Ca2La2O5 (C2/m) | r²SCAN | density: 4.76 g/cm³ | energy above competing phases: 97 meV/atom | cohesive energy: 6.29 eV/atom
hexagonal BaPdO3 (P63mc) | r²SCAN | shear modulus: 26.5 GPa | Young's modulus: 70.7 GPa | Poisson ratio: 0.33 | density: 6.42 g/cm³ | hydrostatic bulk modulus: 69.1 GPa | universal anisotropy index: 4.8
monoclinic InSb2S4Cl (C2/m) | r2SCAN+rVV10 | energy above hull: 0.0 meV/atom | cohesive energy: 3.35 eV/atom | density: 4.45 g/cm³ | formation energy with spin-orbit coupling: -0.610 eV/atom
monoclinic KAgHfTe2Se (P21/m), vacant Hf site, in the growth that favours it most | r2SCAN+rVV10 with HSE06 band edges (remark: further charges may be stable) | formation energy with Fermi level at valence band top (charge 0): 1.75 eV | formation energy with Fermi level at valence band top (charge -2): 2.26 eV | formation energy with Fermi level at valence band top (charge -3): 2.48 eV | formation energy with Fermi level at valence band top (charge -4): 3.19 eV
trigonal InGaS (P-3m1) | r2SCAN+rVV10 | volume: 21.9 Å³ per atom
MgPd2F8 (C2/m) | r²SCAN | electron mass (along c): 0.77 m_e
BaSi4O9 (P321), Cr on Si's site, site 6g at 0.15 0.66 0.41 | r2SCAN with HSE06 band edges | transition level above valence band (-1/-2): 5.43 eV | transition level below conduction band (-1/-2): 1.02 eV
cubic TiTcPtAl (F-43m) | r²SCAN | volume: 14.4 Å³ per atom
triclinic MnH10C8O12 (P-1) | HSE | electronic permittivity: 2.85 | refractive index: 1.69 | birefringence: 0.406 | reflectance below the gap: 0.065 | electronic polarisability: 26.0 Å³ per formula unit
Sr3Ca2Pt2 (C2/m) | r²SCAN | interband ε2 (0.5 eV): 43 | interband ε2 (0.75 eV): 40 | interband ε2 (1 eV): 35 | interband ε2 (1.25 eV): 28 | interband ε2 (1.5 eV): 19 | interband ε2 (2 eV): 9.3
tetragonal IrAlO4 (I41md), at 10 GPa | MS-B86bl | volume: 9.6 Å³ per atom
hexagonal BaNb10SiO19(0001) surface (P63), top layer half a plane of Ba, then 3 O, from the bulk band edges | r²SCAN | surface electron affinity: 4.12 eV